Task: estimate the r²SCAN+rVV10 result for triclinic RbKSiOSeS (space group P-1).
Answer: hole effective mass at 26° from [1−10] 1.3 mₑ, hole effective mass at 11° from [10−1] 5.6 mₑ and hole effective mass at 10° from [111] 28 mₑ

Task: estimate the r²SCAN result for monoclinic NaRuP2O7 (space group C2).
Answer: effective hole mass along a direction tilted 5° from the c axis 1.9 mₑ, hole effective mass along [010] 4.7 mₑ and effective mass of holes at 5° to the bc-plane normal 6.2 mₑ

Task: estimate the r²SCAN result for monoclinic RbCr2PaO8 (space group C2/m).
Answer: hole effective mass along [010] 1.4 mₑ, mh* (⊥ bc plane) 2.2 mₑ and hole eff. mass (c direction) 32 mₑ

Q: What does r²SCAN+U give for rhombohedral Fe2(CO3)3 (space group R3)?
A: The hole eff. mass (c direction) is 22 mₑ.